Calculated properties

Within r2SCAN with HSE06 band edges, Sr substituting for Ag (Sr(Ag)) in Ag₃PSe₄ in Pmn2₁ (Wyckoff position 2a (0, 0.16, 0)) is found to have a zero phonon line (hole capture at charge -1) of 0.96 eV, a relaxation energy (hole capture at charge -1) of 0.37 eV, a mean phonon energy (hole capture at charge -1) of 15 meV, a classical barrier to nonradiative capture (hole capture at charge -1) of 0.24 eV, an emission peak if radiative (hole capture at charge -1) of 0.59 eV and an emission width at 300 K (hole capture at charge -1) of 0.33 eV.

N vacancy in Mg2TaN3 in C2/m (site 8j at 0.25 0.17 0.27) was studied in r2SCAN with HSE06 band edges (remark: further charges may be stable), where its zero phonon line (hole capture at charge +2) equals 1.14 eV, its relaxation energy (hole capture at charge +2) equals 0.59 eV, its mean phonon energy (hole capture at charge +2) equals 55 meV, its lower bound on the Huang Rhys factor (hole capture at charge +2) equals 10.7, its classical barrier to nonradiative capture (hole capture at charge +2) equals 0.13 eV and its emission peak if radiative (hole capture at charge +2) equals 0.55 eV.

Within r2SCAN with HSE06 band edges, Ca on the Hf site (Ca(Hf)) in CaHfS₃ in Pnma (remark: further charges may be stable) is found to have a zero phonon line (electron capture at charge -1) of 1.96 eV, a relaxation energy (electron capture at charge -1) of 0.69 eV, a mean phonon energy (electron capture at charge -1) of 28 meV, a lower bound on the Huang Rhys factor (electron capture at charge -1) of 25.1, a classical barrier to nonradiative capture (electron capture at charge -1) of 0.58 eV and an emission peak if radiative (electron capture at charge -1) of 1.27 eV.

Within r2SCAN with HSE06 band edges, Mn substituting for Ga (Mn(Ga)) in AgHg₂GaS₄ in I-42m (remark: further charges may be stable) is found to have a zero phonon line (electron capture at charge +1) of 0.70 eV, a relaxation energy (electron capture at charge +1) of 0.21 eV, a mean phonon energy (electron capture at charge +1) of 28 meV and an emission peak if radiative (electron capture at charge +1) of 0.49 eV.

Within r2SCAN+rVV10 with HSE06 band edges, V on Sn's site in Mg4SnSe6 in Cc is found to have a zero phonon line (electron capture at charge +1) of 1.45 eV, a relaxation energy (electron capture at charge +1) of 0.40 eV, a mean phonon energy (electron capture at charge +1) of 27 meV, a lower bound on the Huang Rhys factor (electron capture at charge +1) of 14.5, a classical barrier to nonradiative capture (electron capture at charge +1) of 0.70 eV and an emission peak if radiative (electron capture at charge +1) of 1.05 eV.

Vanadium substituting for Sn in Ag₂CdSnSe₃S in Cm was studied in r2SCAN+rVV10 with HSE06 band edges, where its zero phonon line (electron capture at charge +1) equals 0.55 eV, its relaxation energy (electron capture at charge +1) equals 0.19 eV, its mean phonon energy (electron capture at charge +1) equals 29 meV, its lower bound on the Huang Rhys factor (electron capture at charge +1) equals 6.6, its classical barrier to nonradiative capture (electron capture at charge +1) equals 0.17 eV and its emission peak if radiative (electron capture at charge +1) equals 0.36 eV.

Be substituting for C (Be(C)) in 4H-SiC (Wyckoff position 2a (0, 0, 0.19)) was studied in r2SCAN with HSE06 band edges (remark: further charges may be stable), where its zero phonon line (hole capture at charge -1) equals 1.82 eV, its relaxation energy (hole capture at charge -1) equals 0.37 eV, its mean phonon energy (hole capture at charge -1) equals 79 meV, its lower bound on the Huang Rhys factor (hole capture at charge -1) equals 4.7, its classical barrier to nonradiative capture (hole capture at charge -1) equals 1.42 eV and its emission peak if radiative (hole capture at charge -1) equals 1.45 eV.

B on Si's site in Ca4Al2Si2O11 in C2 was studied in r2SCAN with HSE06 band edges, where its zero phonon line (electron capture at charge 0) equals 5.48 eV, its mean phonon energy (electron capture at charge 0) equals 72 meV and its emission peak if radiative (electron capture at charge 0) equals 4.47 eV.

F substituting for O (F(O)) in LiTaO₃ in Pnma (Wyckoff position 4c at (0.39, 0.25, 0.69)) was studied in r2SCAN with HSE06 band edges (remark: further charges may be stable), where its zero phonon line (hole capture at charge 0) equals 4.02 eV.

Within r2SCAN with HSE06 band edges, Mg on Cu's site in Cu2AlBSe4 in I-4 (site 2c at 0 0.5 0.25) is found to have a zero phonon line (hole capture at charge -1) of 2.00 eV, a relaxation energy (hole capture at charge -1) of 0.37 eV, a mean phonon energy (hole capture at charge -1) of 35 meV, a lower bound on the Huang Rhys factor (hole capture at charge -1) of 10.5, a classical barrier to nonradiative capture (hole capture at charge -1) of 1.83 eV and an emission peak if radiative (hole capture at charge -1) of 1.64 eV.

Within r2SCAN+rVV10 with HSE06 band edges, a Sr vacancy (V(Sr)) in NaCl-type SrS is found to have a zero phonon line (electron capture at charge -1) of 2.31 eV, a relaxation energy (electron capture at charge -1) of 0.51 eV, a mean phonon energy (electron capture at charge -1) of 24 meV, a lower bound on the Huang Rhys factor (electron capture at charge -1) of 21.4, a classical barrier to nonradiative capture (electron capture at charge -1) of 1.58 eV and an emission peak if radiative (electron capture at charge -1) of 1.80 eV.

Within r2SCAN+rVV10 with HSE06 band edges, interstitial S in BiInS3 in Pnma (remark: further charges may be stable) is found to have a zero phonon line (electron capture at charge +4) of 1.22 eV, a relaxation energy (electron capture at charge +4) of 0.69 eV, a mean phonon energy (electron capture at charge +4) of 24 meV, a lower bound on the Huang Rhys factor (electron capture at charge +4) of 28.4, a classical barrier to nonradiative capture (electron capture at charge +4) of 0.10 eV and an emission peak if radiative (electron capture at charge +4) of 0.52 eV.

A native In interstitial (Inᵢ) in 2H-CuInO₂ in P6₃/mmc was studied in r2SCAN with HSE06 band edges (remark: further charges may be stable), where its zero phonon line (electron capture at charge +2) equals 1.22 eV, its relaxation energy (electron capture at charge +2) equals 0.24 eV, its mean phonon energy (electron capture at charge +2) equals 47 meV, its lower bound on the Huang Rhys factor (electron capture at charge +2) equals 5.1, its classical barrier to nonradiative capture (electron capture at charge +2) equals 1.00 eV and its emission peak if radiative (electron capture at charge +2) equals 0.98 eV.

N on O's site in CaB4O7 in Pmn21 (site 4b at 0.23 0.86 0.66) was studied in r2SCAN with HSE06 band edges (remark: further charges may be stable), where its zero phonon line (electron capture at charge 0) equals 6.09 eV, its relaxation energy (electron capture at charge 0) equals 1.63 eV, its mean phonon energy (electron capture at charge 0) equals 118 meV, its lower bound on the Huang Rhys factor (electron capture at charge 0) equals 13.9, its classical barrier to nonradiative capture (electron capture at charge 0) equals 3.04 eV and its emission peak if radiative (electron capture at charge 0) equals 4.46 eV.

Within r2SCAN with HSE06 band edges, interstitial Ni in ZrO2 in P42/nmc (remark: further charges may be stable) is found to have a zero phonon line (hole capture at charge +1) of 3.47 eV, a relaxation energy (hole capture at charge +1) of 1.31 eV, a mean phonon energy (hole capture at charge +1) of 51 meV, a lower bound on the Huang Rhys factor (hole capture at charge +1) of 26.0, a classical barrier to nonradiative capture (hole capture at charge +1) of 0.88 eV and an emission peak if radiative (hole capture at charge +1) of 2.15 eV.

Within r2SCAN with HSE06 band edges, N substituting for O (N(O)) in Sr₂ScGaO₅ in Ima2 (Wyckoff position 4b at (0.25, 0.66, 0.34)) is found to have a zero phonon line (electron capture at charge 0) of 2.89 eV, a relaxation energy (electron capture at charge 0) of 1.02 eV, a mean phonon energy (electron capture at charge 0) of 54 meV, a lower bound on the Huang Rhys factor (electron capture at charge 0) of 18.7 and an emission peak if radiative (electron capture at charge 0) of 1.87 eV.

Within r2SCAN+rVV10 with HSE06 band edges, Fe substituting for Ge (Fe(Ge)) in Ba₂GeTe₂Se₂ in P2₁/m is found to have a zero phonon line (electron capture at charge 0) of 0.99 eV, a relaxation energy (electron capture at charge 0) of 0.26 eV, a mean phonon energy (electron capture at charge 0) of 19 meV, a lower bound on the Huang Rhys factor (electron capture at charge 0) of 13.6, a classical barrier to nonradiative capture (electron capture at charge 0) of 0.50 eV and an emission peak if radiative (electron capture at charge 0) of 0.73 eV.

An O vacancy (V(O)) in SrBi₂O₄ in C2/m (site multiplicity 4, Wyckoff letter i, coordinates 0.33, 0, 0.58) was studied in r2SCAN+rVV10 with HSE06 band edges (remark: further charges may be stable), where its zero phonon line (hole capture at charge +1) equals 2.24 eV, its relaxation energy (hole capture at charge +1) equals 1.73 eV, its mean phonon energy (hole capture at charge +1) equals 23 meV, its lower bound on the Huang Rhys factor (hole capture at charge +1) equals 73.8 and its classical barrier to nonradiative capture (hole capture at charge +1) equals 0.04 eV.

Within r2SCAN with HSE06 band edges, a Na vacancy (V(Na)) in NaPrO₂ in I4₁/amd (remark: further charges may be stable) is found to have a zero phonon line (electron capture at charge 0) of 4.04 eV, a relaxation energy (electron capture at charge 0) of 0.69 eV, a mean phonon energy (electron capture at charge 0) of 49 meV, a lower bound on the Huang Rhys factor (electron capture at charge 0) of 14.0, a classical barrier to nonradiative capture (electron capture at charge 0) of 4.10 eV and an emission peak if radiative (electron capture at charge 0) of 3.36 eV.

A Hf vacancy (V(Hf)) in orthorhombic perovskite SrHfO₃ in Pnma was studied in r2SCAN with HSE06 band edges (remark: further charges may be stable), where its zero phonon line (electron capture at charge 0) equals 3.94 eV, its relaxation energy (electron capture at charge 0) equals 3.28 eV, its mean phonon energy (electron capture at charge 0) equals 47 meV, its lower bound on the Huang Rhys factor (electron capture at charge 0) equals 70.0 and its classical barrier to nonradiative capture (electron capture at charge 0) equals 0.03 eV.

Within r2SCAN+rVV10 with HSE06 band edges, C substituting for As (C(As)) in Ba₂MgAs₂ in Cmc2₁ (Wyckoff position 4a (0, 0.17, 0.71)) is found to have a zero phonon line (hole capture at charge -1) of 0.87 eV, a relaxation energy (hole capture at charge -1) of 0.41 eV, a mean phonon energy (hole capture at charge -1) of 21 meV, a lower bound on the Huang Rhys factor (hole capture at charge -1) of 19.5, a classical barrier to nonradiative capture (hole capture at charge -1) of 0.12 eV and an emission peak if radiative (hole capture at charge -1) of 0.45 eV.

Within r2SCAN with HSE06 band edges, interstitial C (Cᵢ) in β-Ga₂O₃ (remark: further charges may be stable) is found to have a zero phonon line (hole capture at charge 0) of 2.86 eV, a relaxation energy (hole capture at charge 0) of 1.10 eV, a mean phonon energy (hole capture at charge 0) of 91 meV, a lower bound on the Huang Rhys factor (hole capture at charge 0) of 12.1, a classical barrier to nonradiative capture (hole capture at charge 0) of 0.70 eV and an emission peak if radiative (hole capture at charge 0) of 1.75 eV.

A native Y interstitial (Yᵢ) in YPS₄ in I4₁/acd was studied in r2SCAN with HSE06 band edges (remark: further charges may be stable), where its zero phonon line (hole capture at charge +1) equals 1.67 eV, its relaxation energy (hole capture at charge +1) equals 1.41 eV, its mean phonon energy (hole capture at charge +1) equals 13 meV, its lower bound on the Huang Rhys factor (hole capture at charge +1) equals 108.9 and its classical barrier to nonradiative capture (hole capture at charge +1) equals 0.01 eV.

Sb on Te's site in zinc-blende CdTe in F-43m was studied in HSE06 (remark: further charges may be stable), where its zero phonon line (electron capture at charge 0) equals 1.15 eV, its relaxation energy (electron capture at charge 0) equals 0.25 eV, its mean phonon energy (electron capture at charge 0) equals 16 meV, its lower bound on the Huang Rhys factor (electron capture at charge 0) equals 15.2, its classical barrier to nonradiative capture (electron capture at charge 0) equals 0.81 eV and its emission peak if radiative (electron capture at charge 0) equals 0.90 eV.

Within r2SCAN with HSE06 band edges, Ho on the Li site (Ho(Li)) in Li₆Ho(BO₃)₃ in P2₁/c (4e (0.43, 0.0, 0.32)) (remark: further charges may be stable) is found to have a zero phonon line (hole capture at charge +1) of 5.04 eV, a relaxation energy (hole capture at charge +1) of 1.95 eV, a mean phonon energy (hole capture at charge +1) of 84 meV, a classical barrier to nonradiative capture (hole capture at charge +1) of 1.23 eV, an emission peak if radiative (hole capture at charge +1) of 3.10 eV and an emission width at 300 K (hole capture at charge +1) of 0.99 eV.

A Na vacancy (V(Na)) in Na₁₄Cd₂O₉ in P-3 (Wyckoff position 2c at (0, 0, 0.25)) was studied in r2SCAN with HSE06 band edges (remark: further charges may be stable), where its zero phonon line (electron capture at charge 0) equals 1.51 eV, its relaxation energy (electron capture at charge 0) equals 0.81 eV, its mean phonon energy (electron capture at charge 0) equals 39 meV, its lower bound on the Huang Rhys factor (electron capture at charge 0) equals 20.9, its classical barrier to nonradiative capture (electron capture at charge 0) equals 0.15 eV and its emission peak if radiative (electron capture at charge 0) equals 0.70 eV.

In on the Rb site (In(Rb)) in Rb₂In₂(Te₄O₁₀)(TeO₃)₂ in P-1 was studied in r2SCAN with HSE06 band edges (remark: further charges may be stable), where its zero phonon line (electron capture at charge +1) equals 2.57 eV, its relaxation energy (electron capture at charge +1) equals 1.40 eV, its mean phonon energy (electron capture at charge +1) equals 36 meV, its classical barrier to nonradiative capture (electron capture at charge +1) equals 0.24 eV, its emission peak if radiative (electron capture at charge +1) equals 1.17 eV and its emission width at 300 K (electron capture at charge +1) equals 0.68 eV.

Zr on La's site in BaLaAuSeS2 in Cmcm was studied in r2SCAN+rVV10 with HSE06 band edges (remark: further charges may be stable), where its zero phonon line (hole capture at charge 0) equals 1.76 eV, its relaxation energy (hole capture at charge 0) equals 0.40 eV, its mean phonon energy (hole capture at charge 0) equals 26 meV, its lower bound on the Huang Rhys factor (hole capture at charge 0) equals 15.6, its classical barrier to nonradiative capture (hole capture at charge 0) equals 1.15 eV and its emission peak if radiative (hole capture at charge 0) equals 1.36 eV.

Within HSE06, Ta substituting for Bi (Ta(Bi)) in BiSbTe₃ in P2/m (remark: further charges may be stable) is found to have a zero phonon line (hole capture at charge +1) of 0.40 eV, a relaxation energy (hole capture at charge +1) of 0.11 eV, an emission peak if radiative (hole capture at charge +1) of 0.29 eV and an emission width at 300 K (hole capture at charge +1) of 0.18 eV.

Interstitial H (Hᵢ) in Suzuki-type Na₆CdCl₈ was studied in r2SCAN with HSE06 band edges, where its zero phonon line (hole capture at charge 0) equals 3.29 eV, its relaxation energy (hole capture at charge 0) equals 2.41 eV, its mean phonon energy (hole capture at charge 0) equals 96 meV and its classical barrier to nonradiative capture (hole capture at charge 0) equals 0.08 eV.

Within r2SCAN with HSE06 band edges, N on the B site (N(B)) in Ca₃BN₃ in P4/mmm (remark: further charges may be stable) is found to have a zero phonon line (hole capture at charge -1) of 1.08 eV, a relaxation energy (hole capture at charge -1) of 0.86 eV, a mean phonon energy (hole capture at charge -1) of 82 meV, a lower bound on the Huang Rhys factor (hole capture at charge -1) of 10.5 and a classical barrier to nonradiative capture (hole capture at charge -1) of 0.01 eV.

F substituting for O (F(O)) in wolframite-type ScNbO₄ (4g site at (0.28, 0.39, 0.06)) was studied in HSE06, where its zero phonon line (hole capture at charge 0) equals 4.34 eV, its relaxation energy (hole capture at charge 0) equals 1.08 eV, its mean phonon energy (hole capture at charge 0) equals 83 meV, its lower bound on the Huang Rhys factor (hole capture at charge 0) equals 12.9, its classical barrier to nonradiative capture (hole capture at charge 0) equals 2.47 eV and its emission peak if radiative (hole capture at charge 0) equals 3.26 eV.